compound, space group, method, in-plane electron effective mass [m_0], conduction-band density-of-states effective mass [m_0], effective conduction band density of states (300 K) [per cm³], energy separation between the two lowest conduction bands [eV], effective mass of holes [m_0], in-plane hole mass [m_0]
LuSeI, Pmmn, r²SCAN+rVV10, 0.52, 0.85, 2e+19, 0.00, 0.62, 0.48
cadmium phosphorus triselenide, C2/m, r²SCAN+rVV10, 0.17, 0.26, 3.3e+18, 0.87, 0.76, 0.55
LaPrI6, Amm2, r²SCAN+rVV10, 1.0, 1.3, 3.7e+19, 0.23, 0.74, 0.57
PbZnSn2Cl8, P-1, r²SCAN+rVV10, 2.1, 3.1, 1.4e+20, 0.21, 1.8, 1.9